First-principles data

r2SCAN+U predicts that NiTiP2O8 [C2/m] (element: O) has a surface oxygen vacancy formation energy of 4.12 eV.
r²SCAN gives ULi2O4 [Pnma] a surface oxygen vacancy formation energy of 3.76 eV.